Computed values

Fe3Ni5 in R3m; EAM (force field); VRH shear modulus G: 76.43 GPa; isotropic Young's modulus in the Voigt–Reuss–Hill (VRH) scheme: 203.1 GPa; C11: 288.5 GPa; C12: 126.4 GPa; C13: 123.7 GPa; C33: 498.6 GPa